TiNbCN [R3m, rhombohedral] was studied in DFT-r2SCAN, where its unit-cell volume (hexagonal axes) equals 125.4 Å³, its number of formula units Z equals 3 and its volume per atom equals 10.45 Å³. Within MACE-MPA-0 (machine-learned potential), Ru₂In₃Pb [Pmmm, orthorhombic] is found to have a conventional cell volume (Z = 1) of 134.0 Å³. InAlGeO₅ [Pbam, orthorhombic] was studied in DFT-r2SCAN, where its unit cell volume (Z = 4) equals 327.4 Å³. BaCaAu4Si4 [Cmmm] was studied in DFT-r2SCAN, where its conventional cell volume equals 402.1 Å³ and its number of formula units Z equals 2. Within DFT-r2SCAN, PtCu [Pm3̄m, cubic] is found to have a conventional cell volume (2 atoms) of 26.76 Å³. Within MACE-MPA-0 (machine-learned potential), EuSe [Fm3̄m, cubic] is found to have a cell volume V of 229.5 Å³ and a number of formula units Z of 4. RbOs2O6 [Fd-3m] was studied in DFT-r2SCAN, where its cell volume (Z = 8) equals 1034 Å³. Within MACE-MPA-0 (machine-learned potential), HfSiC₂ [P3m1, trigonal] is found to have a volume of the unit cell of 106.3 Å³ and a number of atoms in the cell of 8. GdNiPd₃In [R3m, rhombohedral] was studied in DFT-PBEsol, where its volume of the conventional unit cell (hexagonal axes, 18 atoms) equals 301.5 Å³. BaSc4Au3Sn [P4/nmm] was studied in DFT-r2SCAN, where its unit cell volume (18 atoms) equals 440.6 Å³. Within DFT-r2SCAN, KBaBr₃ [R3̄, rhombohedral] is found to have a volume of the conventional unit cell (hexagonal axes) of 1284 Å³, a number of formula units Z of 6 and a volume per atom of 42.79 Å³. Pt3Bi4Te2 [P31m] was studied in DFT-PBEsol, where its cell volume (9 atoms) equals 232.8 Å³. Within GFN1-xTB (tight binding), Ge₃Sn [P3m1, trigonal] is found to have a unit cell volume of 209.8 Å³ and a number of formula units Z of 2. V₂Cr₂Al [C2/m, monoclinic] was studied in DFT-r2SCAN, where its unit cell volume equals 137.8 Å³ and its number of formula units Z equals 2. Within DFT-r2SCAN, Cu₅Si₃ [I4/mcm, tetragonal] is found to have a cell volume of 411.2 Å³ and a number of atoms in the cell of 32. Within DFT-r2SCAN, ScAsO₃ [Pnma, orthorhombic] is found to have a volume of the conventional unit cell (20 atoms) of 238.2 Å³ and a volume per atom of 11.91 Å³. Within DFT-r2SCAN, Ag₃Sc₃HfSe₈ [R3̄m, rhombohedral] is found to have a volume of the unit cell (hexagonal axes, Z = 3) of 1048 Å³ and a volume per atom of 23.28 Å³. Zr₂InC MAX phase [P6₃/mmc, hexagonal] was studied in DFT-r2SCAN, where its unit cell volume (8 atoms) equals 147.4 Å³. A15 V₃Ge was studied in r2SCAN+rVV10, where its cell volume V (8 atoms) equals 105.4 Å³ and its volume per atom equals 13.18 Å³. Ta4VTi5 [P4/mmm] was studied in r2SCAN+rVV10, where its cell volume V (Z = 1) equals 167.8 Å³. Within r2SCAN+rVV10, Tl₂Au₂PuSe₄ [C2/m, monoclinic] is found to have a conventional cell volume of 461.5 Å³ and a number of formula units Z of 2. Within DFT-PBEsol, UAuSb₂ [P4/nmm, tetragonal] is found to have a cell volume V (Z = 2) of 182.2 Å³. SrLaPd₂Sb₂ [P3̄m1, trigonal] was studied in DFT-HSE06, where its conventional cell volume (6 atoms) equals 158.2 Å³. PbGeF6 [R-3] was studied in DFT-r2SCAN, where its volume of the unit cell (hexagonal axes) equals 355.0 Å³ and its number of atoms in the cell equals 24.